Computed values

SiGe(110) on top of Si(110) was studied in r²SCAN+rVV10, where its interfacial work of separation equals 3.48 J m⁻², its shortest interatomic distance across the interface equals 2.35 Å and its dipole-induced potential shift at the interface equals 0.0670 eV.
MnV2O4 in P21/c was studied in r²SCAN+U, where its d_NN(V–O) equals 1.93 Å and its d_NN(Mn–O) equals 2.21 Å.
Within HSE06, Nb4B2SnO in P-6m2 is found to have a wavenumber of the lowest-lying optical phonon at the Brillouin zone centre (negative if imaginary) of 61.46 1/cm.
Rb2K2P3 in Cmcm was studied in HSE06, where its calculated E_gap equals 0.7 eV.
Y8GeSe3S4 in R-3m was studied in r²SCAN, where its hyperbolic spectral bandwidth Δ(ħω) equals 0.00 eV and its average imaginary part of the interband relative permittivity (800–2500 nm) equals 21.
Within r²SCAN+U, Mn2ScO4 in Imma is found to have a compression modulus of 147 GPa.
Within r²SCAN, La3Rh2B2N3 in I4/mmm is found to have an ε_2 at 3 eV excluding the intraband (Drude) term of 11 and an ε_2 at 5 eV excluding the intraband (Drude) term of 6.3.
Within r²SCAN, Ta6C5 in C2/m (+2% biaxial strain in the (001) plane, other dimensions held) (remark: without LO-TO splitting) is found to have an ω_max(Γ) of 711 1/cm.
Within r²SCAN, RbYbO2 in R-3m (at 300 K) is found to have a lattice thermal conductivity κ_L of 9.4 W m-1 K-1, a lattice thermal conductivity without isotope scattering of 9.6 W m-1 K-1, a phonon thermal conductivity κ_ph in grains of size 100 nm of 7.0 W m-1 K-1, a lattice contribution to the thermal diffusivity of 4.3 mm²/s, an isochoric heat capacity per unit volume of 2.21 MJ/(m³ K) and an anharmonic phonon linewidth as a percentage of phonon frequency (weighted by heat capacity) of 1.6.
Li3BiSe4 in I-42m was studied in PET-OMat-S (machine-learned potential), where its compression modulus equals 24 GPa.
a film of BaSi6 on O-terminated diamond(111) was studied in r²SCAN, where its interfacial energy equals -5.80 J m⁻².
BaMo2O4 in Cmcm was studied in r²SCAN, where its density ρ equals 7.468 g cm⁻³, its average distance from each atom to its closest neighbor equals 2.145 Å, its unit cell dimension a equals 3.434 Å, its length of lattice vector b equals 9.829 Å, its cell length c equals 10.36 Å and its average distance between Ba and its 6 nearest neighbours equals 2.676 Å.